Calculated properties

L12 Ni3Sn (space group Pm-3m) was studied in r²SCAN+rVV10, where its DOS within ~0.2 eV of EF equals 0.657 states/eV per atom, its avg. Fermi velocity vF equals 1.522 10⁵ m/s, its direction-averaged ωp equals 1.725 eV and its ρ0λ averaged over transport directions equals 27.52 10⁻¹⁶ Ω m². Within r²SCAN+rVV10 with HSE06 band edges, MgF2(101) (rutile type) covered by Ru(0001) is found to have an electron injection barrier of 3.32 eV. Bi1 Se2 (space group C2/m) was studied in r²SCAN+SOC (remark: The undoped crystal's own electrons and holes change the coefficient by 10 μV/K or more up to 10¹⁸ per cm³ at 600 K and up to 10¹⁹ at 900 K, and the second set's often at heavier doping and lower temperature too. Those values hang on the gap, and on giving electrons and holes the same relaxation time. r2SCAN usually makes a gap too narrow. HSE06 gives these bands a gap of 0.99 eV), where its intrinsic thermopower along the most conductive direction at 600 K equals -112 uV/K, its intrinsic thermopower along the most conductive direction at 900 K equals -94 uV/K, its intrinsic S at T = 600 K along the principal axis with the second-largest σ equals -378 uV/K, its intrinsic S at T = 900 K along the principal axis with the second-largest σ equals -288 uV/K, its thermopower S at 600 K (undoped, direction of third-highest electrical conductivity) equals -275 uV/K and its thermopower S at 900 K (undoped, direction of third-highest electrical conductivity) equals -19 uV/K. Conduction electrons in As1 Bi1 Se3 (space group P21/m) was studied in r²SCAN+SOC (remark: The undoped crystal's own electrons and holes change the coefficient by 10 μV/K or more up to 10¹⁸ per cm³ at 300 K, up to 10¹⁹ at 600 K and up to 10²⁰ at 900 K, and the second set's often at heavier doping and lower temperature too. Those values, of which some even have their sign reversed, hang on the gap, and on giving electrons and holes the same relaxation time. r2SCAN usually makes a gap too narrow. HSE06 gives these bands a gap of 0.30 eV), where its Seebeck coefficient at room temperature and a carrier concentration of 1e+18 cm⁻³ equals -258 uV/K, its Seebeck coefficient at room temperature and a carrier concentration of 1e+19 cm⁻³ equals -226 uV/K, its Seebeck coefficient at room temperature and a carrier concentration of 1e+20 cm⁻³ equals -121 uV/K and its Seebeck coefficient at room temperature and a carrier concentration of 1e+21 cm⁻³ equals -24 uV/K. Within rev-vdW-DF2, Ca1 Mg1 P2 Se6 (space group R3) is found to have a volumetric mass density of 3.94 g/cm3 and a decomposition energy ΔEd (compound minus competing phases) of 26 meV per atom. C2/m TaSb2(10-1) on Pnnm RuAs2(010) was studied in r²SCAN+rVV10 (remark: this method failed a lab check: work of separation), where its separation work equals 0.96 J m-2. Ba2PaN3 (space group C2/m) was studied in r2SCAN, where its mean atoms-in-molecules (AIM) charge on Ba equals 1.34 e, its mean atoms-in-molecules (AIM) charge on Pa equals 2.48 e and its mean atoms-in-molecules (AIM) charge on N equals -1.72 e. La13Gd3O24 (space group C2) was studied in r2SCAN, where its magnetization M equals 0.17 μB/atom. Rb2AgF3 (space group C2/c) was studied in r2SCAN, where its splitting of the top two valence bands equals 0.12 eV. orthorhombic BaCu2Se2(101) grown on rhombohedral Bi2Se3(0001) was studied in r²SCAN+rVV10 with HSE06 band edges, where its band offset VBM(BaCu2Se2) − VBM(Bi2Se3) equals 0.734 eV and its band offset CBM(BaCu2Se2) − CBM(Bi2Se3) equals 2.20 eV. Within r2SCAN, Ca2Au2Al (space group C2/c) is found to have a shear modulus μ of 21 GPa and an E of 57 GPa. LiHgSBr (space group Pmma) was studied in r²SCAN+rVV10, where its mean atoms-in-molecules (AIM) basin volume for Li equals 3.8 Å^3, its mean atoms-in-molecules (AIM) basin volume for Hg equals 25.2 Å^3, its mean atoms-in-molecules (AIM) basin volume for S equals 32.3 Å^3 and its mean atoms-in-molecules (AIM) basin volume for Br equals 40.1 Å^3. Within r2SCAN, Rh1 Ta3 (space group Pm-3n) is found to have a calculated E_gap of 0.00 eV. Experiment gives it a band gap of 0 eV (A15, a metal, no gap). Within derived from the RPA on the spins' coupling (on r²SCAN+U's orbitals), Na1 O4 V1 Y1 (space group P-421m) is found to have an energy gain of the best antiparallel spin arrangement over parallel alignment in the random phase approximation of 45 meV per magnetic atom. Within r2SCAN, CrCoRh2 (space group I4/mmm) is found to have a shear modulus μ of 112 GPa, an E of 282 GPa, a Poisson's ratio of 0.26, a volumetric mass density of 9.99 g/cm3, a bulk modulus of 193 GPa and an AU of 0.78. Within r2SCAN, Nb2 Pt6 Rh1 (space group C2/m) is found to have a cell volume per atom of 15.5 Å³ per atom.